[BEEF-vdW] Ta5CuAl4 (P4/mmm): unit-cell volume (Z = 1) = 165.1 Å³
[r²SCAN+rVV10] La6Ge2PTe3 (C2/m): unit-cell volume = 763.9 Å³, number of atoms in the cell = 24